Simulation summary

imiterite (Ag2HgS2) (No. 14) by phonons at Γ and the response to a field (r2SCAN+rVV10) -> static permittivity, as AMSET was given it 16.8, polar phonon's effective energy 13 meV